{"compound": "Sr2GaSbO6", "space_group": "I4/m", "system": "Fe on Ga's site", "method": "r2SCAN with HSE06 band edges", "(2+/+) thermodynamic transition level below the conduction band edge [eV]": 2.39, "(+/0) thermodynamic transition level above the valence band edge [eV]": 1.04, "(+/0) thermodynamic transition level below the conduction band edge [eV]": 2.19}
{"compound": "trigonal SrAs2O6", "space_group": "P-31m", "system": "arsenic vacancy (VAs)", "method": "r2SCAN with HSE06 band edges", "(+/0) thermodynamic transition level below the conduction band edge [eV]": 4.19, "(0/-) thermodynamic transition level above the valence band edge [eV]": 2.59, "(0/-) thermodynamic transition level below the conduction band edge [eV]": 3.00}
{"compound": "triclinic Na4PbO4 (sodium orthoplumbate)", "space_group": "P-1", "system": "lead-site manganese (MnPb)", "method": "r2SCAN with HSE06 band edges", "remark": "further charges may be stable", "(2+/+) thermodynamic transition level below the conduction band edge [eV]": 2.51}